DFT results

C8H17NO8 in P-1 / r2SCAN+rVV10 / mean electron mass 9.10 m_e